{"formula": "Ru", "case": "(10-10) film, about 9 Å thick, with Pt for the outermost Ru", "xc": "GGA-PBE", "avg. NN distance rNN [angstrom]": 2.642, "thickness d from the bottommost to the topmost atom [angstrom]": 7.735, "minimum distance d_min from a substitution site to any atom in the rest of the slab [angstrom]": 2.643}
{"formula": "ordered MoSe0.5Te1.5", "sg": "P2_1/m", "case": "2D sheet, 1L", "xc": "rev-vdW-DF2", "avg. NN distance rNN [angstrom]": 2.633, "thickness d from the bottommost to the topmost atom [angstrom]": 3.704, "a [angstrom]": 3.477, "lattice parameter b [angstrom]": 6.015}
{"formula": "Hg2Pb", "sg": "P6/mmm", "case": "lattice parameters set to NaHg2 values", "xc": "GGA-PBEsol", "avg. NN distance rNN [angstrom]": 3.006, "average distance from the Pb site to its 14 nearest neighbors [angstrom]": 3.303}
{"formula": "InAgSe2", "sg": "R-3m", "case": "lattice parameters set to NaInSe2 values", "xc": "GGA-PBEsol", "avg. NN distance rNN [angstrom]": 2.861, "average distance from the Ag site to its 6 nearest neighbors [angstrom]": 2.922}
{"formula": "AuCu3-type In3Sc", "case": "lattice parameters set to YIn3 values", "xc": "GGA-PBEsol", "avg. NN distance rNN [angstrom]": 3.229, "average distance from the Sc site to its 12 nearest neighbors [angstrom]": 3.229}
{"formula": "(001) Na3PSe4 surface", "sg": "P-42_1c", "case": "11.2 Å thick film", "xc": "GGA-PBE", "avg. NN distance rNN [angstrom]": 2.520, "z_max − z_min of the slab's atomic positions [angstrom]": 10.18, "minimum distance between any two atoms [angstrom]": 2.229}
{"formula": "TaSiC2", "case": "(11-20)-oriented film, thickness ≈ 10 Å, indices referred to the ordered cell, Zr substituted for the outermost Ta", "xc": "GGA-PBEsol", "avg. NN distance rNN [angstrom]": 1.918, "thickness d from the bottommost to the topmost atom [angstrom]": 8.402, "minimum distance d_min from a substitution site to any atom in the rest of the slab [angstrom]": 2.087}
{"formula": "wulfenite (MoPbO4)", "case": "lattice parameters set to BaMoO4 values", "xc": "GGA-PBEsol", "avg. NN distance rNN [angstrom]": 1.943, "average distance from the Pb site to its 8 nearest neighbors [angstrom]": 2.726}
{"formula": "InAg2Hf", "sg": "Fm-3m", "case": "lattice parameters set to HfCu2In values", "xc": "GGA-PBEsol", "avg. NN distance rNN [angstrom]": 2.733, "average distance from the Ag site to its 8 nearest neighbors [angstrom]": 2.733}
{"formula": "IrPt3", "sg": "P-6m2", "case": "lattice parameters set to Ru3Ir values", "xc": "GGA-PBEsol", "avg. NN distance rNN [angstrom]": 2.634, "average distance from the Pt site to its 12 nearest neighbors [angstrom]": 2.678}
{"formula": "SnSiO4", "sg": "C2221", "case": "(110) surface, 15.3 Å film", "xc": "GGA-PBEsol", "avg. NN distance rNN [angstrom]": 1.688, "z_max − z_min of the slab's atomic positions [angstrom]": 13.22, "minimum distance between any two atoms [angstrom]": 1.601}
{"formula": "(11-20) ordered Mg0.5Zn0.5O surface", "sg": "R3m", "case": "6.5 Å thick film", "xc": "GGA-PBE", "avg. NN distance rNN [angstrom]": 1.924, "z_max − z_min of the slab's atomic positions [angstrom]": 4.941, "minimum distance between any two atoms [angstrom]": 1.873}
{"formula": "B2 AlRu", "sg": "Pm-3m", "case": "+1.6% strain along the [110] axis, no transverse cell relaxation", "xc": "GGA-PBEsol", "avg. NN distance rNN [angstrom]": 2.577, "shortest Al nearest-neighbour distance [angstrom]": 2.577, "longest Al–neighbour distance in the first coordination sphere [angstrom]": 2.605}
{"formula": "rock-salt VC", "sg": "Fm-3m", "case": "(001) surface, 8.3 Å film", "xc": "GGA-PBE", "avg. NN distance rNN [angstrom]": 1.994, "z_max − z_min of the slab's atomic positions [angstrom]": 6.311, "minimum distance between any two atoms [angstrom]": 1.918}
{"formula": "spinel Hf3N4", "xc": "LDA", "remark": "doubtful", "avg. NN distance rNN [angstrom]": 2.087, "a [angstrom]": 8.937}
{"formula": "Al2TaW", "sg": "P4/mmm", "case": "lattice parameters set to TiTaAl2 values", "xc": "GGA-PBEsol", "avg. NN distance rNN [angstrom]": 2.804, "average distance from the W site to its 12 nearest neighbors [angstrom]": 2.812}